According to r2SCAN+rVV10, RaCaMgAs2 (space group Cmc21) has an effective mass of electrons of 0.37 m0. At the r2SCAN+rVV10 level, Cs3K2InCl6 (space group C2/m) shows an effective mass of electrons of 0.89 m0.